Compound & Space group & System & Method & Remark & Result \\
\hline
rutile SnO2 & - & substitutional tantalum impurity at the tin site complexed with a tin-site vacancy (Ta_Sn–V_Sn) & PBE0 & Ta_Sn–v_Sn can rearrange into a lower defect; v_Sn(-4) may not be converged; v_Sn can rearrange into a lower defect & binding energy for Ta_Sn• + V_Sn′′′′ → (Ta_Sn-V_Sn)′′′ (energy cost of separating the pair) 3.01 eV \\
Y8CuIn3 & P63mc & - & r2SCAN & - & average atomic basin volume of yttrium from Bader analysis 20.4 Å^3; average atomic basin volume of copper from Bader analysis 36.2 Å^3; average atomic basin volume of indium from Bader analysis 44.4 Å^3 \\
LaPd2 & Cmcm, orthorhombic & - & r2SCAN & - & mean imaginary part of the interband dielectric function from 800 to 2500 nm 27 \\
Al4CO4 & I-4, tetragonal & - & HISS & - & electron effective mass 0.39 m_0 \\